Calculated properties

| Crystal | Space group | Method | Result |
|---|---|---|---|
| Hg₅S₂Se₂Te | R3m, #160 | PBEsol | unit cell volume (hexagonal axes) 859.5 Å³; number of formula units Z 3; volume per atom 28.65 Å³ |
| GdAl₂₂O₃₄ | P-1, #2 | r2SCAN | unit cell volume 609.3 Å³; number of formula units Z 1 |
| BiInTe | P-3m1 | r²SCAN+rVV10 | unit cell volume (6 atoms) 218.6 Å³ |
| SnPbGe₂ | P-4m2, #115 | SCAN | unit cell volume (4 atoms) 119.0 Å³; volume per atom 29.76 Å³ |
| AlB3N2P2 | Imm2 | PBE | unit cell volume (Z = 2) 230.2 Å³ |
| SrAg₄Al₆ | P-6m2, #187 | r2SCAN | unit cell volume 206.5 Å³; number of formula units Z 1 |
| Pt3Zn4 | R-3m | r2SCAN | unit cell volume (hexagonal axes, Z = 3) 322.1 Å³ |
| ordered GaP₀.₄Sb₀.₆ | I-4m2, #119 | PET-MAD-S 1.6 (machine-learned potential) | unit cell volume 504.1 Å³; number of atoms in the cell 20 |
| rock-salt RbCl | Fm-3m | PBE | unit cell volume 300.7 Å³; number of atoms in the cell 8 |
| Pt₃Pd₂Cu | P-3m1, #164 | EAM (force field) | unit cell volume 84.91 Å³; number of formula units Z 1; volume per atom 14.15 Å³ |
| ScCoSi | Pnma | MACE-MPA-0 (machine-learned potential) | unit cell volume (Z = 4) 174.6 Å³ |
| Sr2CrO4 | Fd-3m | r²SCAN+U | unit cell volume (Z = 8) 840.6 Å³ |
| AgGa(SeO₃)₂ | Pnma, #62 | r2SCAN | unit cell volume (Z = 4) 526.4 Å³ |
| zincblende zinc(II) sulfide | F-43m, #216 | rSCAN | unit cell volume (8 atoms) 156.3 Å³ |
| Ge2BiSbTe5 | P1 | r2SCAN | unit cell volume 591.4 Å³; number of atoms in the cell 18; volume per atom 32.86 Å³ |
| Mn₂TlP₂ | I4/mmm, #139 | r2SCAN | unit cell volume 207.2 Å³; number of formula units Z 2 |
| Ba2BiSbO6 | C2/m | r2SCAN | unit cell volume (20 atoms) 314.4 Å³ |
| HgSiSb2 | P4/mmm | PBEsol | unit cell volume (4 atoms) 93.70 Å³ |
| ordered Nb₀.₅Ta₀.₅N | Pmm2, #25 | PET-MAD-S 1.6 (machine-learned potential) | unit cell volume 43.37 Å³; number of atoms in the cell 4 |
| TiVCr₂N₄ | Pm, #6 | MACE-MPA-0 (machine-learned potential) | unit cell volume 208.0 Å³; number of formula units Z 3 |
| CsClF₂ | R-3m, #166 | HSE06 | unit cell volume (hexagonal axes) 372.7 Å³; number of atoms in the cell 12 |
| Zr₂Co₂BiSb | P-4m2, #115 | PBEsol | unit cell volume (Z = 1) 112.4 Å³ |
| GeSi₅C₅Sn | Pm, #6 | PBEsol | unit cell volume 149.0 Å³; number of atoms in the cell 12 |
| cubic caesium lead chloride | Pm-3m, #221 | r2SCAN | unit cell volume 182.8 Å³; number of atoms in the cell 5 |